Within r2SCAN+rVV10, rhombohedral LaSb5O12(10-14) deposited on tetragonal InGaAs2(100) [zincblende (110)] is found to have an interface separation energy of 0.69 J/m2, a shortest interatomic distance across the interface of 1.83 Å and an interface dipole (ID) of -0.35 eV.

Within r2SCAN+rVV10, P63mc InN(11-20) on P4/nmm SrHBr(001) is found to have an interface separation energy of 0.82 J/m2, a shortest interatomic distance across the interface of 2.71 Å and an interface dipole (ID) of -0.36 eV.

Within r2SCAN+rVV10, cubic Ir3Ge7(110) deposited on antiperovskite Ti3InN(110) is found to have an interface separation energy of 4.20 J/m2, a shortest interatomic distance across the interface of 2.57 Å and a contact potential across the interface of 1.36 eV.

P42/mnm V8N(100) on Fm-3m TiN(100) was studied in r2SCAN+rVV10, where its interface separation energy equals 3.52 J/m2, its shortest interatomic distance across the interface equals 1.95 Å and its contact potential across the interface equals 1.89 eV.

Within r2SCAN+rVV10, Cu(001) on W-ended WC(0001) (tungsten carbide structure) is found to have a work of interfacial separation per unit area of 4.39 J/m2, a W_adh (upper limit 2 × metal surface energy) of 4.04 J/m2, a contact angle of 0 deg and an interface distance d_int of 2.14 Å.

cubic ZnGa2O4(100) deposited on orthorhombic Sr3As4(110) was studied in r2SCAN+rVV10, where its interface separation energy equals 1.64 J/m2, its shortest interatomic distance across the interface equals 2.33 Å and its interface dipole (ID) equals 1.69 eV.

cubic YbHg(110) deposited on tetragonal AlInP2(100) [zincblende (110)] was studied in r2SCAN+rVV10 (remark: this method failed a lab check: work of separation), where its interface separation energy equals 1.56 J/m2.

orthorhombic LiC(101) deposited on hexagonal MoSe2(0001) was studied in r2SCAN+rVV10, where its interface separation energy equals 0.279 J/m2, its shortest interatomic distance across the interface equals 3.00 Å and its interface dipole (ID) equals -0.220 eV.

Within r2SCAN+rVV10, Pt(001) deposited on HfO2(−111) (baddeleyite structure) (remark: this method failed a lab check: a work of adhesion's change between two substrates) is found to have a work of interfacial separation per unit area of 1.42 J/m2, a W_adh (upper limit 2 × metal surface energy) of 1.42 J/m2 and a contact angle of 116 deg.

Fm-3m VN(100) on P21/m Zn3Mo2O9(001) was studied in r2SCAN+rVV10 (remark: this method failed a lab check: work of separation), where its interface separation energy equals 1.25 J/m2.

Im-3m Na(111) on Pmmn TaNi3(100) was studied in r2SCAN+rVV10, where its interface separation energy equals 1.52 J/m2, its shortest interatomic distance across the interface equals 2.59 Å and its contact potential across the interface equals -2.33 eV.

Within r2SCAN+rVV10, Im-3m V(100) on Fm-3m TiN(100) is found to have an interface separation energy of 4.82 J/m2, a shortest interatomic distance across the interface of 1.95 Å and a contact potential across the interface of 1.02 eV.

Within r2SCAN+rVV10, cubic BP(110) deposited on monoclinic Bi2O3(11-1) is found to have an interface separation energy of 0.886 J/m2, a shortest interatomic distance across the interface of 1.42 Å and an interface dipole (ID) of 1.70 eV.

Within r2SCAN+rVV10, tetragonal WSi2(101) deposited on rhombohedral PdCoO2(0001), fit 2 is found to have an interface separation energy of 5.09 J/m2, a shortest interatomic distance across the interface of 2.15 Å and a contact potential across the interface of 0.675 eV.

Fd-3m Si(100) on I-4 ZnIn2Se4(100) was studied in r2SCAN+rVV10, where its interface separation energy equals 1.49 J/m2, its shortest interatomic distance across the interface equals 2.29 Å and its interface dipole (ID) equals -0.825 eV.

rhombohedral Pt3Te4(0001) deposited on hexagonal WN(10-10) was studied in r2SCAN+rVV10, where its interface separation energy equals 0.48 J/m2, its shortest interatomic distance across the interface equals 3.05 Å and its contact potential across the interface equals -0.30 eV.